Computed values

B3 Ta1 (C2/m) / r2SCAN+rVV10 / cell volume V (16 atoms): 156.6 Å³ / volume per atom: 9.787 Å³
AgCuAlIn3 (I212121) / PBEsol / cell volume V: 496.0 Å³ / number of atoms in the cell: 24
As1 Ca2 Ni3 (R-3m) / r²SCAN / volume of the conventional unit cell (hexagonal axes): 285.5 Å³ / number of formula units Z: 3 / volume per atom: 15.86 Å³
cubic CaF2 / r2SCAN+D3 / cell volume V: 159.2 Å³ / number of formula units Z: 4
As8 Co3 Ni1 (Cm) / r²SCAN / unit cell volume: 373.7 Å³ / number of formula units Z: 2 / volume per atom: 15.57 Å³
Ta2 W3 (P4/mmm) / r²SCAN / volume of the unit cell: 166.1 Å³ / number of formula units Z: 2 / volume per atom: 16.61 Å³
Mg1 Pb1 S2 (P4/mmm) / PET-OMat-S (machine-learned potential) / unit cell volume: 92.66 Å³ / number of formula units Z: 1 / volume per atom: 23.16 Å³
Cd7STe6 (R-3m) / PBEsol / conventional cell volume (hexagonal axes): 1087 Å³ / number of atoms in the cell: 42
La7Te8 (Fm-3m) / r2SCAN+rVV10 / cell volume V: 2138 Å³ / number of formula units Z: 4
Ag3 Te2 (P-421m) / PBEsol / volume of the conventional unit cell (Z = 2): 249.9 Å³
Cd1 Mg2 Se5 Zn2 (Imm2) / PET-OMat-S (machine-learned potential) / unit cell volume (20 atoms): 522.9 Å³ / volume per atom: 26.15 Å³
Ga2 In2 Sb5 Y1 (Immm) / r²SCAN / unit cell volume (20 atoms): 542.6 Å³
Cs2 Ni2 O12 W3 (P213) / r2SCAN+U / cell volume V (76 atoms): 1267 Å³ / volume per atom: 16.67 Å³
laurite (RuS2) / PBEsol / unit cell volume: 173.7 Å³ / number of atoms in the cell: 12
Ag4 Au4 Ga1 Sn1 (C2) / HSEsol / volume of the unit cell: 345.4 Å³ / number of atoms in the cell: 20
N5 Ti2 Zr3 (Immm) / PBEsol / volume of the conventional unit cell: 217.3 Å³ / number of formula units Z: 2 / volume per atom: 10.86 Å³
Cd1 Hg3 S4 (P-43m) / LDA / volume of the conventional unit cell (8 atoms): 195.9 Å³
Cl1 Cs1 K1 O2 (Cm) / PBEsol / cell volume V: 265.0 Å³ / number of atoms in the cell: 10
C2 Hf1 N2 Ti5 (C2) / PBEsol / volume of the unit cell (20 atoms): 235.2 Å³
Ge1 Pb1 Pd5 (P4/mmm) / HSE06 / unit cell volume: 115.6 Å³ / number of atoms in the cell: 7
Al4 La1 (I4/mmm) / r²SCAN / cell volume V (Z = 2): 212.2 Å³
Co1 P1 W1 (Pnma) / PBE / unit cell volume: 146.5 Å³ / number of formula units Z: 4
Ge1 Ir1 Sm1 (Pnma) / PBE / unit-cell volume: 236.6 Å³ / number of formula units Z: 4 / volume per atom: 19.72 Å³
Al4 Ca2 Ga3 Ni1 (P-4m2) / WC / volume of the unit cell (10 atoms): 189.3 Å³